Simulation summary

Compound	Symmetry	System	Theory	Remark	Result
Sr4S3	R-3m	-	r2SCAN+rVV10	-	optical reflectivity R at 450 nm 8 %; optical reflectivity R at 550 nm 13 %; optical reflectivity R at 633 nm 10 %; optical reflectivity R at 650 nm 9 %
La2Pt4CuAs3	P-4m2	-	DFT (r2SCAN)	-	maximum ρλ over the transport axes 52.8 ×10⁻¹⁶ Ω m²
rhombohedral B₃Al₄P₃As₄	R3m, rhombohedral	-	PET-OMAD-S (machine-learned potential)	-	ΔHf -0.13 eV atom⁻¹
triclinic palladium silicide (Pd₁₃Si₂)	P1̄, triclinic	-	DFT (r2SCAN)	-	ΔHf -0.30 eV atom⁻¹
tetragonal hafnium gallium germanide (Hf₄GaGe₇)	I4̄m2, tetragonal	-	DFT (r2SCAN)	-	hafnium 5d density of states at the Fermi energy per eV per hafnium atom 0.37; gallium 4s density of states at the Fermi energy per eV per gallium atom 0.016; gallium 4p density of states at the Fermi energy per eV per gallium atom 0.16; germanium 4s density of states at the Fermi energy per eV per germanium atom 0.024; germanium 4p density of states at the Fermi energy per eV per germanium atom 0.13
monoclinic Mo-Al-Sn compound Mo₁₀AlSn	C2/m, monoclinic	-	DFT (r2SCAN)	-	volumetric mass density 9.631 g cm⁻³; ⟨dNN⟩ 2.712 Å; a 8.891 Å; unit-cell parameter b 6.433 Å; c lattice constant 7.026 Å; β angle of the conventional unit cell 108.5 deg
barium orthostannate (001) [I4/mmm]/barium titanate (100) [P4mm] interface	-	-	r2SCAN+rVV10	-	work of separation 2.80 J m⁻²; shortest interfacial contact distance 1.97 Å; dipole potential step across the interface -3.16 eV
hexagonal K₂Si₄O₉	P6₃/m, hexagonal	electrons	HSE06 with spin–orbit coupling	-	(PF/τ)_max (300 K) 2.9 ×10¹⁰ W/(m K² s); (PF/τ)_max (600 K) 7.7 ×10¹⁰ W/(m K² s); (PF/τ)_max (900 K) 15 ×10¹⁰ W/(m K² s)
C14H16CdN2O6S	C2/c	-	r2SCAN+rVV10	-	elastic stiffness C44 4.5 GPa; elastic stiffness C55 5.4 GPa; elastic stiffness C66 11.6 GPa; elastic stiffness C15 -3.2 GPa; elastic stiffness C25 -2.1 GPa; elastic stiffness C35 -7.8 GPa
orthorhombic indium protactinium vanadium oxide (In₂PaVO₈)	Cmmm, orthorhombic	-	hybrid DFT (HSE06)	-	calculated Eg (direct) 2.82 eV; calculated SOC-corrected band gap 2.70 eV; calculated lowest direct bandgap including spin-orbit interaction 2.70 eV
orthorhombic barium lanthanum oxide (BaLa₂O₄)	Cmcm, orthorhombic	+1.5% uniaxial strain along [100], other dimensions held	DFT (PBEsol)	-	energy relative to the unstrained structure 2.080 meV per atom; applied uniaxial stress (σ > 0 for tension) 2.729 GPa
Pt4SeS3	P-4m2	-	DFT (r2SCAN)	-	elastic stiffness C11 202 GPa; elastic stiffness C12 55.3 GPa; elastic stiffness C13 122 GPa; elastic stiffness C33 309 GPa; elastic stiffness C44 25.7 GPa; elastic stiffness C66 10.9 GPa
monoclinic Ag₃GeF₇	Cm, monoclinic	-	DFT (r2SCAN)	-	elastic stiffness C44 6.0 GPa; elastic stiffness C55 17.3 GPa; elastic stiffness C66 12.8 GPa; elastic stiffness C15 8.7 GPa; elastic stiffness C25 -9.3 GPa; elastic stiffness C35 -7.9 GPa
monoclinic magnesium cadmium telluride (MgCd₂Te₃)	Cc, monoclinic	-	DD-RSH-CAM with spin-orbit coupling	-	calculated DD-RSH-CAM direct–fundamental gap difference Eg,dir − Eg 0.00 eV
monolayer WSi2N4 on Cu(111)	-	-	r2SCAN+rVV10	-	rigid work of separation 0.429 J m⁻²; monolayer–substrate separation 3.20 Å; work function Φ of the contact 4.953 eV; vacuum-level shift ΔE_vac upon sheet adsorption -0.842 eV
tetragonal Ta-Ni-Cu compound Ta₂Ni₉Cu	P4/mmm, tetragonal	-	DFT (r2SCAN)	-	bulk elastic modulus 228 GPa
tetragonal Ca-Mg-Zn compound CaMgZn	P4/nmm, tetragonal	-	DFT (r2SCAN)	-	calcium 3d density of states at the Fermi energy per eV per calcium atom 0.64; zinc 3d density of states at the Fermi energy per eV per zinc atom 0.004
TiPt3Al	C2/c	-	DFT (r2SCAN)	-	maximum ρλ over the transport axes 39.5 ×10⁻¹⁶ Ω m²
MnGa	C2/m	-	DFT (r2SCAN)	-	ΔHf -0.19 eV atom⁻¹
cubic cesium bismuth selenide (Cs₃BiSe₃)	P2₁3, cubic	-	r2SCAN+rVV10	-	average on-site force constant of Cs 28 N/m; average on-site force constant of Bi 137 N/m; average on-site force constant of Se 65 N/m
monoclinic strontium mercury fluoride (SrHgF₅)	C2/c, monoclinic	-	r2SCAN shifted to the HSE06 gap	-	calculated optical absorption onset relative to Eg 0.24 eV; direct absorption onset at α = 10 μm⁻¹ 1.59 eV; absorption coefficient at 589 nm from direct transitions 11 per μm; maximum theoretical PV efficiency for a 0.5-micrometer-thick absorber (direct absorption only) 23.6 %
tetragonal rubidium ytterbium cadmium arsenide (Rb₂YbCdAs₂)	P4̄m2, tetragonal	-	hybrid DFT (HSE06)	-	calculated Eg (direct) 1.00 eV; calculated SOC-corrected band gap 0.55 eV; calculated lowest direct bandgap including spin-orbit interaction 0.60 eV
monoclinic HfO2	P21/c	Sc on Hf's site next to Zr on Hf's site	hybrid DFT (HSE06)	-	Eb (Fermi level in the middle of the gap, positive means attraction) 0.02 eV; Eb (Fermi level at the conduction band minimum, positive means attraction) -0.09 eV; Eb (neutral pair from neutral constituents, positive means attraction) 0.00 eV
trigonal indium gallium aluminum nitride (In₄GaAlN₆)	P3, trigonal	-	DFT (PBEsol)	-	average electron effective mass 0.07 m_0
rhombohedral promethium uranium sulfide (Pm₆US₁₂)	R3̄, rhombohedral	-	r2SCAN+rVV10	4f levels left out	energy above the convex hull 76 meV per atom; volumetric mass density 5.10 g cm⁻³; formation enthalpy with spin-orbit coupling -2.146 eV atom⁻¹
triclinic rubidium rhenium oxide (Rb₃ReO₅)	P1̄, triclinic	-	r2SCAN0	-	calculated Eg (direct) 5.48 eV; volumetric mass density 4.56 g cm⁻³; energy relative to competing phases 35 meV per atom
tetragonal beryllium gallium aluminum selenide (BeGaAlSe₄)	I4̄, tetragonal	-	hybrid DFT (HSE06)	-	a 5.432 Å; c lattice constant 10.68 Å; volumetric mass density 4.443 g cm⁻³; ⟨dNN⟩ 2.294 Å; min. Al–1NN distance 2.404 Å; longest center-to-vertex distance in the Al coordination polyhedron 2.404 Å
monoclinic Al₂MgTeO₆	C2/c, monoclinic	-	DFT (r2SCAN)	-	root-mean-square displacement of Mg along one axis at 0 K 0.052 Å; root-mean-square displacement of Al along one axis at 0 K 0.043 Å; root-mean-square displacement of Te along one axis at 0 K 0.031 Å; root-mean-square displacement of O along one axis at 0 K 0.055 Å
Cs2PtHg	P-3m1	(10-10) surface	DFT (r2SCAN)	-	electron work function 1.55 eV
hexagonal lithium cobalt hydride (Li₃Co₂H₉)	P6₃/mmc, hexagonal	-	DFT (r2SCAN)	-	energy above the convex hull 58 meV per atom; cohesion energy 2.73 eV atom⁻¹; volumetric mass density 2.38 g cm⁻³
indium beta-alumina (Al₁₁InO₁₇)	-	holes	r2SCAN with spin–orbit coupling	-	S at carrier concentration 1e+18 cm⁻³ and T = 900 K 769 μV/K; S at carrier concentration 1e+19 cm⁻³ and T = 900 K 570 μV/K; S at carrier concentration 1e+20 cm⁻³ and T = 900 K 371 μV/K; S at carrier concentration 1e+21 cm⁻³ and T = 900 K 165 μV/K
Pd5GaSe	P4/mmm	-	PET-MAD-S 1.6 (machine-learned potential)	-	lowest zone-center optical phonon frequency (negative if imaginary) 80.19 cm-1